When Sr2SnO4 (Cmce) is calculated with G0W0 from r²SCAN, the calculated minimum direct G0W0 band gap without excitonic effects is 5.45 eV.